Simulation summary

C13H12N4O2 (space group P21/m); r2SCAN+rVV10 shifted to the HSE06 gap; refractive index at long wavelengths: 1.88; electronic permittivity: 3.55; refractive index at 589 nm: 2.04; birefringence at long wavelengths: 0.668; birefringence at 589 nm: 0.962; onset of direct absorption at 1 per μm: 2.41 eV
CaAgIrF$_6$ (space group P$\bar{3}$1c, #163); r2SCAN shifted to the HSE06 gap; refractive index at long wavelengths: 1.62; electronic permittivity: 2.62; refractive index at 589 nm: 1.64; birefringence at long wavelengths: 0.035; birefringence at 589 nm: 0.037; Abbe number: 40
FrRb3I4 (space group Cmmm); r2SCAN shifted to the HSE06 gap+SOC; refractive index at long wavelengths: 1.71; electronic permittivity: 2.91; refractive index at 589 nm: 1.75; birefringence at long wavelengths: 0.002; birefringence at 589 nm: 0.002; Abbe number: 26
Sr$_2$TeSe (space group R3m, #160); r2SCAN+rVV10 shifted to the HSE06 gap; refractive index at long wavelengths: 2.28; electronic permittivity: 5.19; refractive index at 589 nm: 2.43; birefringence at long wavelengths: 0.076; birefringence at 589 nm: 0.096; Abbe number: 10
InAsO$_4$·H$_2$O (space group P$\bar{1}$, #2); r2SCAN shifted to the HSE06 gap; refractive index at long wavelengths: 1.73; electronic permittivity: 3.00; refractive index at 589 nm: 1.75; birefringence at long wavelengths: 0.030; birefringence at 589 nm: 0.030; Abbe number: 47
Ca2AsH (space group P4/nmm); r2SCAN shifted to the HSE06 gap; refractive index at long wavelengths: 2.72; electronic permittivity: 7.39; refractive index at 589 nm: 3.14; birefringence at long wavelengths: 0.000; birefringence at 589 nm: 0.117; onset of direct absorption at 1 per μm: 2.27 eV
Fr$_2$NaTmCl$_6$ (space group Fm$\bar{3}$m, #225); r2SCAN+rVV10 shifted to the HSE06 gap (remark: 4f levels left out); refractive index at long wavelengths: 1.71; electronic permittivity: 2.91; refractive index at 589 nm: 1.73; Abbe number: 47; onset of direct absorption at 1 per μm: 6.88 eV; calculated onset above band gap: 0.14 eV
KBaHI$_2$ (space group P4/nmm, #129); r2SCAN+rVV10 shifted to the HSE06 gap; refractive index at long wavelengths: 1.90; electronic permittivity: 3.60; refractive index at 589 nm: 1.95; birefringence at long wavelengths: 0.012; birefringence at 589 nm: 0.012; Abbe number: 24
MgN$_2$Cl$_2$ (space group C2/m, #12); r2SCAN+rVV10 shifted to the HSE06 gap; refractive index at long wavelengths: 1.58; electronic permittivity: 2.49; refractive index at 589 nm: 1.59; birefringence at long wavelengths: 0.083; birefringence at 589 nm: 0.085; Abbe number: 59
C$_2$H$_6$MgO$_6$ (magnesium formate dihydrate) (space group Pbca, #61); r2SCAN+rVV10 shifted to the HSE06 gap; refractive index at long wavelengths: 1.53; electronic permittivity: 2.35; refractive index at 589 nm: 1.55; birefringence at long wavelengths: 0.133; birefringence at 589 nm: 0.140; Abbe number: 66
Rb2K2CdSb2 (space group R-3m); r2SCAN+rVV10 shifted to the HSE06 gap; refractive index at long wavelengths: 2.37; electronic permittivity: 5.60; refractive index at 589 nm: 3.08; birefringence at long wavelengths: 0.640; birefringence at 589 nm: 1.434; onset of direct absorption at 1 per μm: 1.91 eV
RbThSe$_2$Cl (space group P2$_1$/m, #11); r2SCAN+rVV10 shifted to the HSE06 gap; refractive index at long wavelengths: 2.10; electronic permittivity: 4.39; refractive index at 589 nm: 2.21; birefringence at long wavelengths: 0.230; birefringence at 589 nm: 0.300; Abbe number: 13
K$_2$Se$_2$O$_7$ (space group C2/c, #15); r2SCAN shifted to the HSE06 gap; refractive index at long wavelengths: 1.65; electronic permittivity: 2.71; refractive index at 589 nm: 1.67; birefringence at long wavelengths: 0.018; birefringence at 589 nm: 0.018; Abbe number: 47
Na$_2$UO$_2$Cl$_4$ (space group C2/m, #12); r2SCAN+rVV10 shifted to the HSE06 gap; refractive index at long wavelengths: 1.60; electronic permittivity: 2.55; refractive index at 589 nm: 1.63; birefringence at long wavelengths: 0.041; birefringence at 589 nm: 0.063; Abbe number: 26
KTlPdBr$_6$ (space group C2, #5); r2SCAN+rVV10 shifted to the HSE06 gap; refractive index at long wavelengths: 2.09; electronic permittivity: 4.36; refractive index at 589 nm: 2.29; birefringence at long wavelengths: 0.296; birefringence at 589 nm: 0.394; onset of direct absorption at 1 per μm: 2.31 eV
Na3Er2SbTe6 (space group C2/m); r2SCAN+rVV10 shifted to the HSE06 gap; refractive index at long wavelengths: 2.95; electronic permittivity: 8.72; refractive index at 589 nm: 3.55; birefringence at long wavelengths: 0.267; birefringence at 589 nm: 0.567; onset of direct absorption at 1 per μm: 2.42 eV
Ba$_2$Be$_2$UO$_6$ (space group R$\bar{3}$m, #166); r2SCAN+U shifted to the HSE06 gap; refractive index at long wavelengths: 1.92; electronic permittivity: 3.69; refractive index at 589 nm: 1.96; birefringence at long wavelengths: 0.013; birefringence at 589 nm: 0.014; onset of direct absorption at 1 per μm: 2.94 eV
C$_8$H$_{16}$O$_4$ (space group I4, #79); r2SCAN+rVV10 shifted to the HSE06 gap; refractive index at long wavelengths: 1.56; electronic permittivity: 2.43; refractive index at 589 nm: 1.57; birefringence at long wavelengths: 0.020; birefringence at 589 nm: 0.020; Abbe number: 81
LuBiO3 (space group R3c); r2SCAN shifted to the HSE06 gap; refractive index at long wavelengths: 2.21; electronic permittivity: 4.87; refractive index at 589 nm: 2.28; birefringence at long wavelengths: 0.021; birefringence at 589 nm: 0.027; Abbe number: 23
Li$_2$ThS$_3$ (space group C2/m, #12); r2SCAN shifted to the HSE06 gap; refractive index at long wavelengths: 2.32; electronic permittivity: 5.39; refractive index at 589 nm: 2.44; birefringence at long wavelengths: 0.077; birefringence at 589 nm: 0.088; Abbe number: 15
MnSiO$_3$ (manganese metasilicate) (space group I4$_1$/a, #88); r2SCAN+U shifted to the HSE06 gap; refractive index at long wavelengths: 1.80; electronic permittivity: 3.23; refractive index at 589 nm: 1.82; birefringence at long wavelengths: 0.000; birefringence at 589 nm: 0.000; Abbe number: 57 [experiment: MnSiO3 (rhodonite, P-1): refractive index 1.73 (at 589 nm, single value for birefringent mineral), size of the birefringence 0.013 (single crystal, at 589 nm)]
TaHSeS (space group R3m, #160); r2SCAN+rVV10 shifted to the HSE06 gap; refractive index at long wavelengths: 3.07; electronic permittivity: 9.43; refractive index at 589 nm: 3.36; birefringence at long wavelengths: 0.310; birefringence at 589 nm: 0.421; onset of direct absorption at 1 per μm: 2.78 eV
hexagonal perovskite Ba$_3$CaRu$_2$O$_9$; r2SCAN shifted to the HSE06 gap; refractive index at long wavelengths: 2.25; electronic permittivity: 5.05; refractive index at 589 nm: 2.40; birefringence at long wavelengths: 0.141; birefringence at 589 nm: 0.253; onset of direct absorption at 1 per μm: 2.82 eV
MgSe (magnesium selenide) (space group Pmmn, #59); r2SCAN+rVV10 shifted to the HSE06 gap; refractive index at long wavelengths: 2.04; electronic permittivity: 4.17; refractive index at 589 nm: 2.12; birefringence at long wavelengths: 0.050; birefringence at 589 nm: 0.057; Abbe number: 18 [experiment: MgSe (phase not stated): refractive index 2.42 (at 589 nm); MgSe (rock-salt, Fm-3m): electronic permittivity 5.95]